Calculated properties

## SrCrN<sub>3</sub> (P2<sub>1</sub>/m, #11)
r2SCAN meta-GGA results
energy above hull: 116 meV/atom
cohesive energy: 4.65 eV/atom
states at Fermi level: 0.13 per eV per atom
unenhanced Sommerfeld coefficient: 1.50 mJ/(mol K²)
density: 4.40 g/cm³

## Mg3Cu2Al7 (R-3m)
r2SCAN meta-GGA results
energy above hull: 81 meV/atom
cohesive energy: 3.22 eV/atom
states at Fermi level: 0.28 per eV per atom
unenhanced Sommerfeld coefficient: 7.9 mJ/(mol K²)
density: 3.14 g/cm³

## UMn<sub>4</sub>Al<sub>8</sub> (I4/mmm, #139)
r2SCAN meta-GGA results
energy above hull: 0.0 meV/atom
cohesive energy: 3.93 eV/atom
states at Fermi level: 0.44 per eV per atom
unenhanced Sommerfeld coefficient: 13.4 mJ/(mol K²)
density: 5.52 g/cm³
formation energy with spin-orbit coupling: -0.308 eV/atom
observed: density = 5.6 g/cm³ (ThMn12 type, X-ray density)

## La4CoGe (C2/c)
r2SCAN meta-GGA results
energy above hull: 80 meV/atom
cohesive energy: 4.40 eV/atom
states at Fermi level: 0.65 per eV per atom
unenhanced Sommerfeld coefficient: 9.18 mJ/(mol K²)
density: 6.45 g/cm³

## YNiP2 (I-4m2)
r2SCAN meta-GGA results
energy above hull: 34 meV/atom
cohesive energy: 5.04 eV/atom
states at Fermi level: 0.31 per eV per atom
unenhanced Sommerfeld coefficient: 2.92 mJ/(mol K²)
density: 5.25 g/cm³

## TiV2AuN (#123)
r2SCAN meta-GGA results
energy above hull: 0.0 meV/atom
cohesive energy: 5.37 eV/atom
states at Fermi level: 0.37 per eV per atom
unenhanced Sommerfeld coefficient: 4.35 mJ/(mol K²)
density: 9.10 g/cm³
formation energy with spin-orbit coupling: -0.942 eV/atom

## TiPt<sub>9</sub>Cu<sub>2</sub> (P4/mmm, #123)
r2SCAN meta-GGA results
energy above hull: 17 meV/atom
cohesive energy: 5.71 eV/atom
states at Fermi level: 1.07 per eV per atom
unenhanced Sommerfeld coefficient: 30.4 mJ/(mol K²)
density: 18.26 g/cm³
formation energy with spin-orbit coupling: -0.392 eV/atom

## Y5Sn3Se (P63/mcm)
r2SCAN meta-GGA results
energy above hull: 0.0 meV/atom
cohesive energy: 4.86 eV/atom
states at Fermi level: 0.52 per eV per atom
unenhanced Sommerfeld coefficient: 10.98 mJ/(mol K²)
density: 6.03 g/cm³
formation energy with spin-orbit coupling: -1.200 eV/atom

## NdMn<sub>2</sub>Ge<sub>2</sub> (I4/mmm, #139)
r2SCAN meta-GGA results
energy above hull: 0.0 meV/atom
states at Fermi level: 0.45 per eV per atom
unenhanced Sommerfeld coefficient: 5.30 mJ/(mol K²)
density: 6.98 g/cm³
net moment without 4f moments: 0.00 μB per formula unit

## MgIn<sub>5</sub>Ga<sub>2</sub> (I4/mmm, #139)
r2SCAN meta-GGA results
energy above hull: 114 meV/atom
cohesive energy: 2.37 eV/atom
states at Fermi level: 0.46 per eV per atom
unenhanced Sommerfeld coefficient: 8.64 mJ/(mol K²)
density: 6.43 g/cm³

## LaYCo17 (R3m)
r2SCAN meta-GGA results
energy above hull: 20 meV/atom
cohesive energy: 4.68 eV/atom
states at Fermi level: 0.91 per eV per atom
unenhanced Sommerfeld coefficient: 40.7 mJ/(mol K²)
density: 8.37 g/cm³

## Ca<sub>3</sub>EuPt<sub>2</sub>Si<sub>6</sub> (P6/mmm, #191)
r2SCAN meta-GGA results
energy above hull: 0.0 meV/atom
cohesive energy: 4.86 eV/atom
states at Fermi level: 0.24 per eV per atom
unenhanced Sommerfeld coefficient: 6.8 mJ/(mol K²)
density: 5.56 g/cm³
formation energy with spin-orbit coupling: -0.877 eV/atom

## CaZn2AlSi (I-4m2)
r2SCAN meta-GGA results
energy above hull: 75 meV/atom
cohesive energy: 2.96 eV/atom
states at Fermi level: 0.17 per eV per atom
unenhanced Sommerfeld coefficient: 2.00 mJ/(mol K²)
density: 4.14 g/cm³

## Y<sub>5</sub>SeS<sub>5</sub> (C2/m, #12)
r2SCAN meta-GGA results
energy above hull: 33 meV/atom
cohesive energy: 5.74 eV/atom
states at Fermi level: 0.30 per eV per atom
unenhanced Sommerfeld coefficient: 7.9 mJ/(mol K²)
density: 4.40 g/cm³

## NiTi<sub>2</sub>S<sub>4</sub> (Cm, #8)
r2SCAN meta-GGA results
energy above hull: 0.0 meV/atom
cohesive energy: 5.03 eV/atom
states at Fermi level: 0.07 per eV per atom
unenhanced Sommerfeld coefficient: 1.26 mJ/(mol K²)
density: 3.92 g/cm³

## Ba<sub>21</sub>Ge<sub>2</sub>O<sub>5</sub> (Fd-3m, #227)
r2SCAN meta-GGA results
energy above hull: 40 meV/atom
cohesive energy: 3.41 eV/atom
states at Fermi level: 0.42 per eV per atom
unenhanced Sommerfeld coefficient: 27.7 mJ/(mol K²)
density: 4.33 g/cm³

## Zr<sub>3</sub>TiGa<sub>2</sub> (Cmmm, #65)
r2SCAN meta-GGA results
energy above hull: 84 meV/atom
cohesive energy: 5.02 eV/atom
states at Fermi level: 0.63 per eV per atom
unenhanced Sommerfeld coefficient: 8.94 mJ/(mol K²)
density: 6.62 g/cm³

## Sr<sub>4</sub>ZnFe<sub>3</sub>O<sub>12</sub> (Im-3m, #229)
r²SCAN+U results
energy above hull: 31 meV/atom
states at Fermi level: 0.28 per eV per atom
unenhanced Sommerfeld coefficient: 13.0 mJ/(mol K²)
density: 5.61 g/cm³

## Y<sub>3</sub>ZrIr<sub>4</sub> (P4/mmm, #123)
r2SCAN meta-GGA results
energy above hull: 24 meV/atom
cohesive energy: 6.70 eV/atom
states at Fermi level: 0.41 per eV per atom
unenhanced Sommerfeld coefficient: 7.84 mJ/(mol K²)
density: 12.02 g/cm³
formation energy with spin-orbit coupling: -0.862 eV/atom

## Ni<sub>2</sub>Ir (Cm, #8)
r2SCAN meta-GGA results
energy above hull: 61 meV/atom
cohesive energy: 5.43 eV/atom
states at Fermi level: 1.14 per eV per atom
unenhanced Sommerfeld coefficient: 8.10 mJ/(mol K²)
density: 14.2 g/cm³
formation energy with spin-orbit coupling: 0.038 eV/atom

## EuIn<sub>4</sub> (C2/m, #12)
r2SCAN meta-GGA results
energy above hull: 0.0 meV/atom
cohesive energy: 2.76 eV/atom
states at Fermi level: 0.37 per eV per atom
unenhanced Sommerfeld coefficient: 4.40 mJ/(mol K²)
density: 7.30 g/cm³

## SrPtAg (P2<sub>1</sub>/c, #14)
r2SCAN meta-GGA results
energy above hull: 62 meV/atom
cohesive energy: 4.02 eV/atom
states at Fermi level: 0.25 per eV per atom
unenhanced Sommerfeld coefficient: 1.80 mJ/(mol K²)
density: 9.15 g/cm³
formation energy with spin-orbit coupling: -0.539 eV/atom

## NiRu<sub>4</sub>Al<sub>5</sub> (P4/mmm, #123)
r2SCAN meta-GGA results
energy above hull: 31 meV/atom
cohesive energy: 5.50 eV/atom
states at Fermi level: 0.65 per eV per atom
unenhanced Sommerfeld coefficient: 15.3 mJ/(mol K²)
density: 7.64 g/cm³

## La<sub>8</sub>RuAg<sub>2</sub>N (P-1, #2)
r2SCAN meta-GGA results
energy above hull: 69 meV/atom
cohesive energy: 4.42 eV/atom
states at Fermi level: 0.94 per eV per atom
unenhanced Sommerfeld coefficient: 26.5 mJ/(mol K²)
density: 6.64 g/cm³